Simulation summary

[r2SCAN] CuAl2S4 (Fd-3m): electric field gradient Vzz at Cu = 0.00 ×10²¹ V/m², electric field gradient Vzz at Al = -0.13 ×10²¹ V/m², ηQ(Al) = 0.00, magnitude of CQ(Al) = 0.461 MHz, Al NQR frequency ν_NQR (highest line) = 0.138 MHz, electric field gradient Vzz at S = 2.27 ×10²¹ V/m²
[r2SCAN] Sc12Co6Cu (Im-3): electric field gradient Vzz at Sc = -2.07 ×10²¹ V/m², ηQ(Sc) = 0.49, magnitude of CQ(Sc) = 11.0 MHz, Sc NQR frequency ν_NQR (highest line) = 2.30 MHz, electric field gradient Vzz at Co = 4.88 ×10²¹ V/m², ηQ(Co) = 0.56
[r2SCAN] MgAg4Sn (C2/m): electric field gradient Vzz at Mg = 0.40 ×10²¹ V/m², ηQ(Mg) = 0.96, magnitude of CQ(Mg) = 1.90 MHz, Mg NQR frequency ν_NQR (highest line) = 0.506 MHz, electric field gradient Vzz at Sn = 3.67 ×10²¹ V/m², ηQ(Sn) = 0.94
[r2SCAN] Ba2Ga3Al4Sn (P-4m2): electric field gradient Vzz at Ba = 3.52 ×10²¹ V/m², ηQ(Ba) = 0.35, magnitude of CQ(Ba) = 20.1 MHz, Ba NQR frequency ν_NQR (highest line) = 10.2 MHz, electric field gradient Vzz at Sn = -14.4 ×10²¹ V/m², ηQ(Sn) = 0.00
[r2SCAN] PdAg5Au2 (Cm): electric field gradient Vzz at Pd = 1.04 ×10²¹ V/m², ηQ(Pd) = 0.92, magnitude of CQ(Pd) = 16.6 MHz, Pd NQR frequency ν_NQR (highest line) = 4.45 MHz
[r2SCAN] ScGaTeO6 (P-31c): electric field gradient Vzz at Sc = -0.56 ×10²¹ V/m², ηQ(Sc) = 0.00, magnitude of CQ(Sc) = 2.98 MHz, Sc NQR frequency ν_NQR (highest line) = 0.638 MHz, electric field gradient Vzz at Ga = 2.11 ×10²¹ V/m², ηQ(Ga) = 0.00
[r2SCAN] MnCo2Al4 (R-3m): electric field gradient Vzz at Mn = 0.11 ×10²¹ V/m², ηQ(Mn) = 0.00, magnitude of CQ(Mn) = 0.891 MHz, Mn NQR frequency ν_NQR (highest line) = 0.267 MHz, electric field gradient Vzz at Co = 1.06 ×10²¹ V/m², ηQ(Co) = 0.00
[r2SCAN] ZrSi2 (zirconium disilicide) (Cmmm): electric field gradient Vzz at Zr = 3.05 ×10²¹ V/m², ηQ(Zr) = 0.62, magnitude of CQ(Zr) = 13.0 MHz, Zr NQR frequency ν_NQR (highest line) = 3.66 MHz
[r2SCAN] Bi2CmTiNbO9 (P21): electric field gradient Vzz at Ti = -2.82 ×10²¹ V/m², ηQ(Ti) = 0.93, magnitude of CQ(Ti) = 16.9 MHz, Ti NQR frequency ν_NQR (highest line) = 3.28 MHz, electric field gradient Vzz at Nb = 4.17 ×10²¹ V/m², ηQ(Nb) = 0.76
[r2SCAN] TiNb2Sb (Ama2): electric field gradient Vzz at Ti = -1.59 ×10²¹ V/m², ηQ(Ti) = 0.01, magnitude of CQ(Ti) = 9.48 MHz, Ti NQR frequency ν_NQR (highest line) = 2.03 MHz, electric field gradient Vzz at Sb = 0.67 ×10²¹ V/m², ηQ(Sb) = 0.36
[r2SCAN+U] Cs2NaTiF6 (C2/m): electric field gradient Vzz at Na = -0.27 ×10²¹ V/m², ηQ(Na) = 0.83, magnitude of CQ(Na) = 0.672 MHz, Na NQR frequency ν_NQR (highest line) = 0.373 MHz
[r2SCAN] Ba2SrAl2Ge2 (Immm): electric field gradient Vzz at Ba = -1.89 ×10²¹ V/m², ηQ(Ba) = 0.02, magnitude of CQ(Ba) = 10.8 MHz, Ba NQR frequency ν_NQR (highest line) = 5.38 MHz, electric field gradient Vzz at Sr = -2.75 ×10²¹ V/m², ηQ(Sr) = 0.93
[r2SCAN] CaLa4Si3O13 (P63): electric field gradient Vzz at Ca = -3.59 ×10²¹ V/m², ηQ(Ca) = 0.00, magnitude of CQ(Ca) = 3.54 MHz, Ca NQR frequency ν_NQR (highest line) = 0.759 MHz, electric field gradient Vzz at Si = 1.20 ×10²¹ V/m², ηQ(Si) = 0.96
[r2SCAN] Sc3CoGa3 (C2/m): electric field gradient Vzz at Co = -3.87 ×10²¹ V/m², ηQ(Co) = 0.51, magnitude of CQ(Co) = 39.3 MHz, Co NQR frequency ν_NQR (highest line) = 8.19 MHz
[r2SCAN] Zn4P6N12Te (I-43m): electric field gradient Vzz at N = -5.80 ×10²¹ V/m², ηQ(N) = 0.85, magnitude of CQ(N) = 2.87 MHz, N NQR frequency ν_NQR (highest line) = 2.76 MHz, electric field gradient Vzz at Te = 0.00 ×10²¹ V/m²
[r2SCAN] Mg2Ir5B2P (P4/mbm): electric field gradient Vzz at Mg = 1.09 ×10²¹ V/m², ηQ(Mg) = 0.00, magnitude of CQ(Mg) = 5.23 MHz, Mg NQR frequency ν_NQR (highest line) = 1.57 MHz, electric field gradient Vzz at B = -0.32 ×10²¹ V/m², ηQ(B) = 0.86
[r2SCAN] HfPd8Ga2 (C2/m): electric field gradient Vzz at Hf = -4.24 ×10²¹ V/m², ηQ(Hf) = 0.41, magnitude of CQ(Hf) = 345 MHz, Hf NQR frequency ν_NQR (highest line) = 72.7 MHz, electric field gradient Vzz at Ga = 4.42 ×10²¹ V/m², ηQ(Ga) = 0.70
[r2SCAN] ScZr3P4 (P2/c): electric field gradient Vzz at Sc = -0.24 ×10²¹ V/m², ηQ(Sc) = 0.20, magnitude of CQ(Sc) = 1.28 MHz, Sc NQR frequency ν_NQR (highest line) = 0.272 MHz
[r2SCAN+rVV10] C12H10Br2CdN4S4 (P21212): electric field gradient Vzz at Cd = -3.89 ×10²¹ V/m², ηQ(Cd) = 0.86, electric field gradient Vzz at Br = 21.3 ×10²¹ V/m², ηQ(Br) = 0.14, magnitude of CQ(Br) = 159 MHz, Br NQR frequency ν_NQR (highest line) = 79.9 MHz
[r2SCAN+rVV10] BaTi8S16 (P-3m1): electric field gradient Vzz at Ba = -15.9 ×10²¹ V/m², ηQ(Ba) = 0.00, magnitude of CQ(Ba) = 90.7 MHz, Ba NQR frequency ν_NQR (highest line) = 45.4 MHz
[r2SCAN] Na3PdSc3O8 (R-3m): electric field gradient Vzz at Na = -0.92 ×10²¹ V/m², ηQ(Na) = 0.24, magnitude of CQ(Na) = 2.32 MHz, Na NQR frequency ν_NQR (highest line) = 1.17 MHz, electric field gradient Vzz at Sc = 3.65 ×10²¹ V/m², ηQ(Sc) = 0.06
[r2SCAN] ZnSnP4O12 (C2/c): electric field gradient Vzz at Zn = 7.14 ×10²¹ V/m², ηQ(Zn) = 0.30, magnitude of CQ(Zn) = 21.0 MHz, Zn NQR frequency ν_NQR (highest line) = 6.21 MHz, electric field gradient Vzz at Sn = 4.44 ×10²¹ V/m², ηQ(Sn) = 0.96
[r2SCAN] Ba3Ca(CN2)N2 (Pnma): electric field gradient Vzz at Ca = 5.01 ×10²¹ V/m², ηQ(Ca) = 0.45, magnitude of CQ(Ca) = 4.95 MHz, Ca NQR frequency ν_NQR (highest line) = 1.04 MHz, electric field gradient Vzz at C = -3.79 ×10²¹ V/m², ηQ(C) = 0.00
[r2SCAN] BaNiSn2 (Cmmm): electric field gradient Vzz at Ba = -2.60 ×10²¹ V/m², ηQ(Ba) = 0.02, magnitude of CQ(Ba) = 14.8 MHz, Ba NQR frequency ν_NQR (highest line) = 7.42 MHz, electric field gradient Vzz at Ni = -1.91 ×10²¹ V/m², ηQ(Ni) = 0.76